Task: estimate the HSE06 result for GaAl2P2As (I-4m2).
Answer: computed smallest direct gap 2.520 eV

Task: estimate the HSE06 result for orthorhombic MoV3 (Immm, no. 71) (remark: doubtful: it includes the strain energy of another functional's geometry).
Answer: formation energy -0.08 eV per atom

Task: estimate the r2SCAN result for rhombohedral GaIrNiBa (R3m, no. 160).
Answer: reflectance (450 nm) 44 %, reflectance (550 nm) 52 %, reflectance (633 nm) 56 % and reflectance (650 nm) 55 %

Task: estimate the r2SCAN+U result for monoclinic CrMgBiO5 (P21/c, no. 14).
Answer: site moments (Cr) 0.79 μB

Q: What does r2SCAN give for cubic HfPtBa2O6 (Fm-3m, no. 225)?
A: The elastic constant (C11) is 356 GPa, the elastic constant (C12) is 89.3 GPa and the elastic constant (C44) is 85.8 GPa.

Task: estimate the r2SCAN+rVV10 result for trigonal YBa2S3 (P-3m1, no. 164) (remark: metallic, and in good metals electrons carry most of the heat).
Answer: electronic thermal conductivity by Wiedemann Franz at 300 K (r2SCAN) 21 W/(m K), bulk over shear modulus 1.73, longitudinal sound speed 4.88 km/s, transverse sound speed 2.79 km/s, mean sound speed 3.10 km/s, Debye temperature 305 K and minimum lattice thermal conductivity 0.64 W/(m K)

Task: estimate the r2SCAN+U result for hexagonal VCsF3 (P63/mmc, no. 194).
Answer: density 4.90 g/cm³ and energy above competing phases -21 meV/atom

Task: estimate the r2SCAN result for orthorhombic TiUCsTe5 (Pmma, no. 51) ((001)-plane biaxial strain: +2.4%).
Answer: magnetic moment 0.26 μB per atom